Simulation summary

Task: estimate the SevenNet-0 (machine-learned potential) result for Al2 Ga1 In1 O6 (P-6m2).
Answer: unit-cell volume (10 atoms) 111.8 Å³ and volume per atom 11.18 Å³

Q: What does PBEsol give for Cs1 H1 S3 (P21)?
A: The unit-cell volume (10 atoms) is 267.1 Å³.